[r2SCAN with spin–orbit coupling] ZrBr2Cl6 (No. 15): spin splitting of the valence band = 0.00 meV, valence-band spin-splitting constant = 0.00 eV Å, conduction-band spin splitting Δ_c = 0.00 meV, k-linear conduction-band spin-splitting coefficient = 0.00 eV Å